[MACE-MPA-0 (machine-learned potential)] SnInO3Br (space group #47): volume of the unit cell (Z = 1) = 99.38 Å³, volume per atom = 16.56 Å³